{"compound": "orthorhombic Ru2SrBaO6", "space_group": "Imm2, orthorhombic", "method": "AM05", "unit cell volume [Å³]": 248.1, "number of formula units Z": 2}
{"compound": "hexagonal Mg3BaSe4", "space_group": "P6_3/mmc, hexagonal", "method": "optB88-vdW", "unit cell volume [Å³]": 396.0, "number of formula units Z": 2}
{"compound": "willemite-II silicon nitride", "method": "DFT-PBEsol", "cell volume (28 atoms) [Å³]": 269.2, "volume per atom [Å³]": 9.613}
{"compound": "cubic K6OSeI2", "space_group": "Fm-3m, cubic", "method": "DFT-r2SCAN", "unit-cell volume (40 atoms) [Å³]": 1484}
{"compound": "orthorhombic Ru2MoW3", "space_group": "Cmmm, orthorhombic", "method": "BEEF-vdW", "unit cell volume [Å³]": 186.2, "number of formula units Z": 2, "volume per atom [Å³]": 15.52}
{"compound": "FeB-type zirconium monosilicide", "method": "DFT-PBEsol", "unit cell volume [Å³]": 138.5, "number of formula units Z": 4}
{"compound": "β-cristobalite silicon dioxide", "space_group": "I-42d, tetragonal", "method": "DFT (LDA)", "conventional cell volume [Å³]": 175.8, "number of atoms in the cell": 12}
{"compound": "rhombohedral AcTlTe2", "space_group": "R-3m, rhombohedral", "method": "r2SCAN+rVV10", "cell volume (hexagonal axes) [Å³]": 476.5, "number of formula units Z": 3, "volume per atom [Å³]": 39.71}
{"compound": "trigonal RuLa2I2", "space_group": "P-3m1, trigonal", "method": "r2SCAN+rVV10", "unit-cell volume (5 atoms) [Å³]": 172.7}
{"compound": "trigonal Zn2SeTe", "space_group": "P3m1, trigonal", "method": "PBEsol+U", "unit cell volume [Å³]": 101.1, "number of formula units Z": 1, "volume per atom [Å³]": 25.27}
{"compound": "tetragonal Al4PbBaTe8", "space_group": "P422, tetragonal", "method": "PET-MAD-S 1.6 (machine-learned potential)", "unit-cell volume [Å³]": 478.8, "number of formula units Z": 1}
{"compound": "triclinic ZrS2I2", "space_group": "P-1, triclinic", "method": "SevenNet-l3i5+D3(BJ) (machine-learned potential)", "cell volume [Å³]": 289.5, "number of formula units Z": 2, "volume per atom [Å³]": 28.95}
{"compound": "tetragonal HgK2Te", "space_group": "P4/mmm, tetragonal", "method": "DFT-r2SCAN", "unit cell volume [Å³]": 428.9, "number of formula units Z": 3}
{"compound": "ZnInGaS4", "space_group": "P63mc", "method": "r2SCAN+rVV10", "conventional cell volume (14 atoms) [Å³]": 297.5}
{"compound": "orthorhombic vanadium dioxide", "space_group": "Pbca, orthorhombic", "method": "r2SCAN+U", "unit cell volume (24 atoms) [Å³]": 246.2, "volume per atom [Å³]": 10.26}
{"compound": "KAlO2", "space_group": "P-3m1", "method": "SevenNet-0 (machine-learned potential)", "volume of the conventional unit cell (4 atoms) [Å³]": 46.77}
{"compound": "tetragonal SnPbSe2", "space_group": "P4mm, tetragonal", "method": "DFT (LDA)", "cell volume (4 atoms) [Å³]": 102.6}
{"compound": "hexagonal TaOsRb2O6", "space_group": "P6_3mc, hexagonal", "method": "DFT-r2SCAN", "conventional cell volume [Å³]": 289.8, "number of atoms in the cell": 20}
{"compound": "monoclinic BiKSTe", "space_group": "Cm, monoclinic", "method": "DFT-r2SCAN", "volume of the conventional unit cell [Å³]": 1068, "number of formula units Z": 8}
{"compound": "orthorhombic Ni15RbN3", "space_group": "Cmmm, orthorhombic", "method": "DFT-r2SCAN", "volume of the unit cell (Z = 4) [Å³]": 949.2, "volume per atom [Å³]": 12.49}
{"compound": "tetragonal perovskite strontium stannate", "method": "PET-OMAD-S (machine-learned potential)", "cell volume V (Z = 4) [Å³]": 264.1, "volume per atom [Å³]": 13.20}
{"compound": "ScZr5ZnSb", "space_group": "C2", "method": "r2SCAN+rVV10", "cell volume V (32 atoms) [Å³]": 711.0}
{"compound": "rhombohedral ZnMg3Se2Te2", "space_group": "R3m, rhombohedral", "method": "r2SCAN+SOC", "conventional cell volume (hexagonal axes) [Å³]": 687.9, "number of atoms in the cell": 24}
{"compound": "cubic GaCuNiRh", "space_group": "F-43m, cubic", "method": "DFT-PBEsol", "volume of the conventional unit cell (Z = 4) [Å³]": 194.5}